zirconium telluride (Zr2Te3) (C2/m) by r²SCAN+rVV10 => number of electrons in occupied 4d states per Zr atom 3.1, normalized first moment of the occupied Zr 4d projected density of states about E_F -2.95 eV, number of electrons in occupied 5s states per Te atom 1.7, normalized first moment of the occupied Te 5s projected density of states about E_F -12.02 eV, number of electrons in occupied 5p states per Te atom 4.4, normalized first moment of the occupied Te 5p projected density of states about E_F -3.69 eV
AgCo2F6 (P-1) by r²SCAN+U => Pugh's ductility index (B/G) 3.39, longitudinal acoustic velocity 4.68 km s⁻¹, transverse acoustic velocity 2.15 km s⁻¹, Debye sound velocity v_D 2.42 km s⁻¹, Debye temperature θ_D 309 K, κ_min 0.91 W/m·K
Ni-Mn-In compound Ni2MnIn (Fm-3m) by r²SCAN => dω_max/dP 3.2 cm-1/GPa, γ_i of the highest-frequency mode 1.95, lowest mode Grüneisen parameter γ_i, excluding modes below 50 cm-1 1.77, bulk modulus (K) 139 GPa
sodium bromide (NaBr11) (P-1) by r²SCAN+rVV10 => cell volume per atom 31.6 A^3/atom
barium thorium selenide (Ba3ThSe7) (Imm2) by r²SCAN+rVV10 => maximum phonon frequency 279 cm^-1, highest Γ-point LO phonon wavenumber 275 cm^-1, average phonon frequency 113 cm^-1, Debye characteristic temperature from the first moment of the phonon spectrum 216 K, largest phonon DOS gap 76 cm^-1, E_ZPE 21.0 meV/atom
calcium tin oxide (Ca2SnO4) (Pbam), Al_Sn defect by r²SCAN with HSE06 band edges => PL FWHM (300 K, electron capture, initial charge 0) 0.76 eV
potassium copper sulfide (KCuS) (Pnma) by r²SCAN => volumetric mass density 2.54 g/cm3, energy above the convex hull of competing phases -7 meV/atom, E_coh per atom 3.43 eV per atom
Ca2 Ga2 O2 Se3 (P-3m1) by r²SCAN+rVV10 (remark: without LO-TO splitting) => highest phonon wavenumber at q = 0 (without LO–TO splitting) 756 cm^-1
NaGdFeH6 (F-43m) by r²SCAN => bulk modulus B 73 GPa
a-Zr0.7La0.3O1.85 gate dielectric on 4H-SiC by dielectric-dependent PBE0 (remark: a learned potential made the glass) => theoretical energy gap of the insulator 5.729 eV
sodium manganese titanium selenide (Na2MnTiSe4) (P2/m) by HSE => theoretical band gap in one spin channel 1.03 eV
O1 Se1 Zr1 (P213) by r²SCAN => elastic shear modulus 55 GPa, modulus of elasticity in tension 145 GPa
Ag2 Al2 S1 Te3 (C2) by r²SCAN+rVV10 and r²SCAN => frequency of the most intense Raman mode 214 cm^-1, percent of the area under the Raman spectrum due to the strongest band 36, Raman efficiency (strongest line) 1300 ×10⁻⁹ per cm per sr, total Raman scattering efficiency 3500 ×10⁻⁹ per cm per sr, average high-frequency dielectric constant ε_∞ 7.10
lanthanum rhodium oxide (LaRhO3) (Pnma) by r²SCAN shifted to the HSE06 gap => long-wavelength refractive index 2.73, high-frequency dielectric constant ε_∞ 7.44, index of refraction at 589 nm 3.13, Δn(λ → ∞) 0.067, Δn(589 nm) 0.126, absorption threshold for vertical transitions at α = 1 μm⁻¹ 2.34 eV
copper niobium oxide (CuNb3O8) (P21/c), Cu_Nb defect, Wyckoff position 4e at (0.25, 0.75, 0.42) by r²SCAN with HSE06 band edges (remark: further charges may be stable) => photoluminescence linewidth at room temperature for recombination of a valence-band hole with the defect in charge state -4 0.27 eV
Sc-Rh-Ir-Al compound ScRhIrAl (F-43m) by r²SCAN => average Sc Bader charge 1.60 e, average Rh Bader charge -1.31 e, average Ir Bader charge -2.19 e, average Al Bader charge 1.91 e
gadolinium yttrium aluminum oxide (Gd3YAl4O12) (Pm) by r²SCAN => nearest-neighbour Al–O distance 1.90 Å, nearest-neighbour Y–O distance 2.27 Å, nearest-neighbour Gd–O distance 2.29 Å
Li3NbO4 (Pmn21) by r²SCAN => lattice vibrational free energy at 50 K 75 meV/atom, lattice vibrational free energy at 100 K 74 meV/atom, lattice vibrational free energy at 200 K 68 meV/atom, lattice vibrational free energy at 298 K 54 meV/atom, lattice vibrational free energy at 600 K -21 meV/atom, lattice vibrational free energy at 1000 K -174 meV/atom
ZrRhBi (F-43m) by HSE06+SOC => S_undoped(600 K) with DOS scattering 890 μV/K, S_undoped(900 K) with DOS scattering 561 μV/K
Mn-Mo compound Mn2Mo (P63/mmc) by LDA (remark: doubtful: it includes the strain energy of another functional's geometry) => E_f -0.12 eV per atom
ZnAl2VO6 (C2/c) by r²SCAN+U => depth of the other spin channel's band edge below the valence band maximum 1.38 eV, energy of the other spin channel's band edge above the conduction band minimum 0.77 eV
amorphous Al2SiO5, interstitial O, mean over sites by HSE (remark: this method missed its lab check; a learned potential made the glass; HSE06 spreads holes too much in silica; only 2 of 6 sites gave a value) => vertical defect level above E_v, charge state 0 to +1 -0.35 eV, vertical charge transition level below the CBM, charge 0 to +1 6.14 eV
Y-Sn compound Y2Sn5 (Pmmn) by r²SCAN => absorption cross section per unit volume of a small sphere in water from 400 to 700 nm 16 μm²/μm³, absorption cross section per unit volume of a small sphere in water from 700 to 1350 nm 3.9 μm²/μm³
Ti2Pt2GaBi (I-42d) by r²SCAN => E_f -0.79 eV per atom